* Co5 Nb1 O8 [R-3m]: r²SCAN volume of the conventional unit cell (hexagonal axes, Z = 3) 448.1 Å³, volume per atom 10.67 Å³
* Hf1 O8 Ti3 [P2/m]: GAM volume of the conventional unit cell 135.1 Å³, number of formula units Z 1
* Ag2CdSnS4 [I-4]: HSE06 volume of the conventional unit cell (16 atoms) 397.4 Å³
* triniobium aluminide [P6_3/mmc]: r²SCAN volume of the conventional unit cell (Z = 2) 140.8 Å³
* Al1 Ga1 Mg6 [Amm2]: r²SCAN volume of the conventional unit cell 328.5 Å³, number of formula units Z 2
* Mg1 Ni1 O6 Y2 [R-3]: r²SCAN+U volume of the conventional unit cell (hexagonal axes, 30 atoms) 317.7 Å³, volume per atom 10.59 Å³
* Al2 Mg1 O6 Sn1 [P-3m1]: PET-OMat-S+D3(BJ) (machine-learned potential) volume of the conventional unit cell 116.0 Å³, number of atoms in the cell 10
* Ba3Ce2O5Cl2 [I4/mmm]: r²SCAN+U volume of the conventional unit cell 533.0 Å³, number of atoms in the cell 24
* Mo1 Nb3 W4 [P4mm]: MACE-MPA-0 (machine-learned potential) volume of the conventional unit cell 134.3 Å³, number of formula units Z 1
* Mg4 Se3 Te1 [P6_3mc]: PBEsol volume of the conventional unit cell 445.0 Å³, number of formula units Z 2
* Co6 Fe5 Zn1 [Immm]: r²SCAN volume of the conventional unit cell 273.1 Å³, number of formula units Z 2
* Ba1 La2 N2 [I4/mmm]: PBEsol volume of the conventional unit cell 257.2 Å³, number of formula units Z 2, volume per atom 25.72 Å³
* Nb1 Ta1 V1 [P3m1]: PBEsol volume of the conventional unit cell (3 atoms) 48.47 Å³
* Ag1 Cl3 K1 Li1 [P2_1/m]: r²SCAN+rVV10 volume of the conventional unit cell (12 atoms) 277.7 Å³
* Be1 Na1 Sb1 [P4/nmm]: HSE06 volume of the conventional unit cell (6 atoms) 127.4 Å³
* Ac1 Br1 S1 [R-3m]: r²SCAN+rVV10 volume of the conventional unit cell (hexagonal axes) 568.3 Å³, number of atoms in the cell 18
* Bi1 Ni1 Te1 [P3m1]: BEEF-vdW volume of the conventional unit cell (3 atoms) 75.80 Å³
* H6 Rh1 Sc1 [R-3m]: revTPSS volume of the conventional unit cell (hexagonal axes, 24 atoms) 174.0 Å³, volume per atom 7.249 Å³
* ordered PbSe0.5Te0.5 [R-3m]: LDA volume of the conventional unit cell (hexagonal axes, 12 atoms) 366.2 Å³
* Cr1 Hf1 N2 [P-6m2]: PET-OMat-S (machine-learned potential) volume of the conventional unit cell 39.46 Å³, number of atoms in the cell 4
* Hf2Zr2CN3 [R3m]: PET-OMat-S (machine-learned potential) volume of the conventional unit cell (hexagonal axes, Z = 3) 291.4 Å³, volume per atom 12.14 Å³
* La2 Li1 Na1 O12 Ti4 [I4/mmm]: MACE-MPA-0 (machine-learned potential) volume of the conventional unit cell 476.4 Å³, number of formula units Z 2
* chalcopyrite copper indium disulfide [I-42d]: SOGGA volume of the conventional unit cell (16 atoms) 328.3 Å³, volume per atom 20.52 Å³
* Br3 K2 Tl1 [Immm]: HSE06 volume of the conventional unit cell (Z = 2) 451.0 Å³